At the r2SCAN+U level, MnMo2O4 [P2/m] shows a unit-cell volume of 86.45 Å³ and a number of formula units Z of 1.
At the LDA level, 2H-tantalum disulphide shows a conventional cell volume (6 atoms) of 107.4 Å³ and a volume per atom of 17.90 Å³.